1. GeKNdS<sub>4</sub> in No. 4, at T = 600 K: r2SCAN+rVV10 lattice thermal conductivity 0.56 W/(m K), isotopically pure lattice thermal conductivity 0.56 W/(m K), lattice thermal conductivity in 100 nm grains 0.51 W/(m K), lattice thermal diffusivity 0.36 mm²/s, isochoric heat capacity 1.57 MJ/(m³ K), heat capacity weighted anharmonic linewidth percent of frequency 7.5
2. Ga<sub>2</sub>Mn<sub>2</sub>Se<sub>5</sub> in No. 164, at T = 300 K: r2SCAN+rVV10 lattice thermal conductivity (a) 4.0 W/(m K), lattice thermal conductivity (b) 4.0 W/(m K), lattice thermal conductivity (c) 0.85 W/(m K)
3. Ca<sub>6</sub>MnO<sub>8</sub> in No. 225, at T = 600 K: r2SCAN+U lattice thermal conductivity 4.8 W/(m K), isotopically pure lattice thermal conductivity 4.9 W/(m K), lattice thermal conductivity in 100 nm grains 3.7 W/(m K), lattice thermal diffusivity 1.7 mm²/s, isochoric heat capacity 2.85 MJ/(m³ K), heat capacity weighted anharmonic linewidth percent of frequency 3.6
4. As<sub>3</sub>Ga<sub>5</sub>S<sub>3</sub> in No. 25, at T = 300 K: r2SCAN lattice thermal conductivity (a) 20 W/(m K), lattice thermal conductivity (b) 7.8 W/(m K), lattice thermal conductivity (c) 13 W/(m K)
5. AuF<sub>4</sub> in No. 43, at T = 300 K: r2SCAN lattice thermal conductivity (a) 1.3 W/(m K), lattice thermal conductivity (b) 1.6 W/(m K), lattice thermal conductivity (c) 0.92 W/(m K)
6. BeSe<sub>4</sub>Zn<sub>3</sub> in No. 121, at T = 300 K: r2SCAN lattice thermal conductivity 15 W/(m K), isotopically pure lattice thermal conductivity 16 W/(m K), lattice thermal conductivity in 100 nm grains 6.3 W/(m K), lattice thermal diffusivity 8.5 mm²/s, isochoric heat capacity 1.79 MJ/(m³ K), heat capacity weighted anharmonic linewidth percent of frequency 0.69
7. Na2CoGeO4 in Pmn21, at 600 K: r2SCAN+U lattice thermal conductivity 4.6 W/(m K), isotopically pure lattice thermal conductivity 4.6 W/(m K), lattice thermal conductivity in 100 nm grains 3.7 W/(m K), lattice thermal diffusivity 1.6 mm²/s, isochoric heat capacity 2.90 MJ/(m³ K), heat capacity weighted anharmonic linewidth percent of frequency 4.0
8. InLa<sub>3</sub>NiS<sub>7</sub> in No. 173, at T = 300 K: r2SCAN lattice thermal conductivity (a) 0.99 W/(m K), lattice thermal conductivity (b) 0.99 W/(m K), lattice thermal conductivity (c) 1.7 W/(m K)